First-principles data

- Na2NiGaO4 (P2/m): r2SCAN+U Bader volume averaged over Na sites 7.5 Å^3, Bader volume averaged over Ni sites 8.0 Å^3, Bader volume averaged over Ga sites 7.1 Å^3, Bader volume averaged over O sites 12.6 Å^3
- Ba4Pd (P2/m): r2SCAN+rVV10 Bader volume averaged over Ba sites 54.1 Å^3, Bader volume averaged over Pd sites 46.4 Å^3
- rhombohedral La2PTe (R-3m): r2SCAN+rVV10 Bader volume averaged over La sites 23.5 Å^3, Bader volume averaged over P sites 33.2 Å^3, Bader volume averaged over Te sites 41.9 Å^3
- rhombohedral Mn6SbO12 (R-3): r2SCAN+U Bader volume averaged over Mn sites 8.1 Å^3, Bader volume averaged over Sb sites 8.9 Å^3, Bader volume averaged over O sites 11.9 Å^3
- orthorhombic DyCoGe (Pnma): r2SCAN meta-GGA Bader volume averaged over Dy sites 16.3 Å^3, Bader volume averaged over Co sites 15.6 Å^3, Bader volume averaged over Ge sites 21.0 Å^3
- orthorhombic LiZrSbS4 (Imma): r2SCAN meta-GGA Bader volume averaged over Li sites 4.0 Å^3, Bader volume averaged over Zr sites 12.7 Å^3, Bader volume averaged over Sb sites 19.2 Å^3, Bader volume averaged over S sites 31.3 Å^3
- tetragonal Y2Pt2Au (P4/mbm): r2SCAN meta-GGA Bader volume averaged over Y sites 14.3 Å^3, Bader volume averaged over Pt sites 25.4 Å^3, Bader volume averaged over Au sites 26.6 Å^3
- trigonal TlLaCdCl6 (P-31c): r2SCAN+rVV10 Bader volume averaged over Tl sites 32.8 Å^3, Bader volume averaged over La sites 21.1 Å^3, Bader volume averaged over Cd sites 15.9 Å^3, Bader volume averaged over Cl sites 34.6 Å^3
- trigonal Sc2Rh3In (P-3m1): r2SCAN meta-GGA Bader volume averaged over Sc sites 9.9 Å^3, Bader volume averaged over Rh sites 20.8 Å^3, Bader volume averaged over In sites 16.1 Å^3
- rhombohedral Ag6(PF6)F6 (R-3): r2SCAN meta-GGA Bader volume averaged over Ag sites 20.5 Å^3, Bader volume averaged over P sites 2.2 Å^3, Bader volume averaged over F sites 13.8 Å^3
- tetragonal KEuFe4P4 (P4/mmm): r2SCAN meta-GGA Bader volume averaged over K sites 20.4 Å^3, Bader volume averaged over Eu sites 18.6 Å^3, Bader volume averaged over Fe sites 11.8 Å^3, Bader volume averaged over P sites 23.2 Å^3
- CsK3Cd2Pb2 (Pm): r2SCAN meta-GGA Bader volume averaged over Cs sites 43.8 Å^3, Bader volume averaged over K sites 27.6 Å^3, Bader volume averaged over Cd sites 41.3 Å^3, Bader volume averaged over Pb sites 60.5 Å^3
- monoclinic Tb3Si2O6Cl5 (C2/m): r2SCAN meta-GGA Bader volume averaged over Tb sites 14.9 Å^3, Bader volume averaged over Si sites 2.7 Å^3, Bader volume averaged over O sites 16.0 Å^3, Bader volume averaged over Cl sites 32.1 Å^3
- ZnInGaS4 (I-4): r2SCAN meta-GGA Bader volume averaged over Zn sites 13.4 Å^3, Bader volume averaged over In sites 18.6 Å^3, Bader volume averaged over Ga sites 12.4 Å^3, Bader volume averaged over S sites 28.8 Å^3
- triclinic CuC3N2H4Cl3 (P-1): r2SCAN+rVV10 Bader volume averaged over Cu sites 11.2 Å^3, Bader volume averaged over C sites 9.8 Å^3, Bader volume averaged over N sites 12.6 Å^3, Bader volume averaged over H sites 3.5 Å^3, Bader volume averaged over Cl sites 27.9 Å^3
- Zn2Ni9O13 (C2/m): r2SCAN+U Bader volume averaged over Zn sites 8.8 Å^3, Bader volume averaged over Ni sites 8.0 Å^3, Bader volume averaged over O sites 10.2 Å^3
- hexagonal BaTa4O11 (P6322): r2SCAN meta-GGA Bader volume averaged over Ba sites 22.4 Å^3, Bader volume averaged over Ta sites 9.1 Å^3, Bader volume averaged over O sites 13.6 Å^3
- EuHgSnS4 (Ama2): r2SCAN+rVV10 Bader volume averaged over Eu sites 20.5 Å^3, Bader volume averaged over Hg sites 23.3 Å^3, Bader volume averaged over Sn sites 17.2 Å^3, Bader volume averaged over S sites 28.1 Å^3
- SrNbVO6 (P3): r2SCAN meta-GGA Bader volume averaged over Sr sites 17.5 Å^3, Bader volume averaged over Nb sites 9.3 Å^3, Bader volume averaged over V sites 6.4 Å^3, Bader volume averaged over O sites 15.0 Å^3
- orthorhombic SrLaNi10 (Pmmm): r2SCAN meta-GGA Bader volume averaged over Sr sites 16.1 Å^3, Bader volume averaged over La sites 19.1 Å^3, Bader volume averaged over Ni sites 13.4 Å^3
- hexagonal MgCo6As3P (P-6m2): r2SCAN meta-GGA Bader volume averaged over Mg sites 5.6 Å^3, Bader volume averaged over Co sites 10.9 Å^3, Bader volume averaged over As sites 17.4 Å^3, Bader volume averaged over P sites 12.6 Å^3
- tetragonal Nb3MoMn2 (P4/mmm): r2SCAN meta-GGA Bader volume averaged over Nb sites 15.7 Å^3, Bader volume averaged over Mo sites 17.9 Å^3, Bader volume averaged over Mn sites 15.0 Å^3
- monoclinic Cu3(TeO3)2F2 (C2/m): r2SCAN+U+rVV10 Bader volume averaged over Cu sites 11.0 Å^3, Bader volume averaged over Te sites 18.9 Å^3, Bader volume averaged over O sites 13.7 Å^3, Bader volume averaged over F sites 16.3 Å^3
- monoclinic Tm(SeO3)F (P21/c): r2SCAN meta-GGA Bader volume averaged over Tm sites 11.8 Å^3, Bader volume averaged over Se sites 13.3 Å^3, Bader volume averaged over O sites 13.4 Å^3, Bader volume averaged over F sites 12.2 Å^3